{"compound": "KTlIn2F4", "space_group": "Pm", "method": "HISS+SOC", "remark": "doubtful: it includes the strain energy of another functional's geometry", "energy relative to the composition-weighted average of KTl3F4 and KIn3F4 in their Pm forms [meV per atom]": -13.46}